First-principles data

Nb5O2 (I4/mmm, no. 139)
functional: PBEsol+DMFT
Sommerfeld coefficient: 12.502 mJ/(mol K²)